Within HSEsol, rhombohedral CdPdMgBa in R3m is found to have a volume of the unit cell (hexagonal axes, 12 atoms) of 333.6 Å³.

rhombohedral InBPAs in R3m was studied in r2SCAN, where its cell volume V (hexagonal axes, Z = 3) equals 233.9 Å³ and its volume per atom equals 19.49 Å³.

Within SevenNet-0 (machine-learned potential), tetragonal TaHfSr₂O₆ in I4/m is found to have a unit cell volume (20 atoms) of 274.3 Å³.

Within PBEsol, tetragonal Zn₂PAt in I4̄2d is found to have a volume of the conventional unit cell of 416.0 Å³ and a number of formula units Z of 4.